First-principles data

With SevenNet-0 (machine-learned potential), we obtain for C15 NbCr2 (+1% [110] uniaxial strain) an energy difference ΔE with respect to the unstrained lattice of 0.288 meV/atom and a uniaxial stress (+ tensile, − compressive) of 0.684 GPa. With r²SCAN+U, we obtain for monoclinic CoMnAsO6 (C2/c) a Co root mean square displacement (1D RMSD) at 0 K of 0.038 Å, a Mn root mean square displacement (1D RMSD) at 0 K of 0.034 Å, an As root mean square displacement (1D RMSD) at 0 K of 0.032 Å and an O root mean square displacement (1D RMSD) at 0 K of 0.050 Å. Calculations on the Ru(0001)/RbNdS2(10-14) contact with r²SCAN+rVV10 with HSE06 band edges (remark: this method failed a lab check: a barrier's change between two metals on one substrate; 4f levels left out) yield an n-SBH of 0.327 eV and a p-SBH of 2.75 eV. With HSE06, we obtain for Fe2P2O7 (C2/m) a largest on-site spin moment of 3.730 μB. With r2SCAN, we obtain for Mg3TiIr2 (Fd-3m) a principal EFG component Vzz at the Mg site of -3.02 ×10²¹ V/m², an EFG asymmetry (Mg) of 0.62, a magnitude of the Mg quadrupole coupling constant of 14.5 MHz, a highest ν_NQR(Mg) of 4.09 MHz, a principal EFG component Vzz at the Ti site of -3.30 ×10²¹ V/m² and an EFG asymmetry (Ti) of 0.00. Calculations on Sc2ZrGaO (P4/mmm) with r2SCAN yield a number of 3d electrons per scandium atom in filled states of 1.8, a DOS-weighted average of E − EF over occupied Sc 3d states of -2.28 eV, a number of 4d electrons per zirconium atom in filled states of 3.1, a DOS-weighted average of E − EF over occupied Zr 4d states of -2.03 eV, a number of 4s electrons per gallium atom in filled states of 1.2 and a DOS-weighted average of E − EF over occupied Ga 4s states of -6.95 eV. With r²SCAN+rVV10, we obtain for amorphous (SiO2)0.776(Na2O)0.224 (remark: a learned potential made the glass) an electronic dielectric constant of 2.19 and a relative permittivity εr (static) of 5.70. Calculations on tetragonal Y2ScCu3Ga4 (P-4m2) with r2SCAN yield a hyperbolic bandwidth of 0.00 eV and an average imaginary part of the interband relative permittivity (800–2500 nm) of 36.